{"compound": "PtZrGe", "space_group": "Pnma, #62", "method": "r²SCAN", "sunlight absorbed by an opaque piece [%]": 47, "daylight through a 10 nm film [%]": 22, "width of hyperbolic range [eV]": 0.00, "mean interband ε2 from 800 to 2500 nm": 27}
{"compound": "SnHgCu₂Te₂S₂", "space_group": "Fmm2, #42", "method": "r²SCAN+rVV10", "sunlight absorbed by an opaque piece [%]": 67, "daylight through a 10 nm film [%]": 49, "width of hyperbolic range [eV]": 0.00, "mean interband ε2 from 800 to 2500 nm": 6.0}
{"compound": "SrGe₂As₂", "space_group": "R3̄m, #166", "method": "r²SCAN+rVV10", "sunlight absorbed by an opaque piece [%]": 52, "daylight through a 10 nm film [%]": 22, "width of hyperbolic range [eV]": 0.00, "mean interband ε2 from 800 to 2500 nm": 9.4}
{"compound": "UKS₂", "space_group": "R3̄m, #166", "method": "r²SCAN+rVV10", "sunlight absorbed by an opaque piece [%]": 79, "daylight through a 10 nm film [%]": 91, "width of hyperbolic range [eV]": 0.00, "mean interband ε2 from 800 to 2500 nm": 5.9}